Computed values

At the r2SCAN+rVV10 level, K₂Pb₂S₃ (space group I2₁3, No. 199) shows a principal component of the electric field gradient at the sulfur site of 11.8 ×10²¹ V/m², a S quadrupolar asymmetry parameter ηQ of 0.34, an absolute value of eQV_zz/h at the sulfur nucleus of 19.8 MHz and a highest pure quadrupole resonance frequency of sulfur of 10.1 MHz.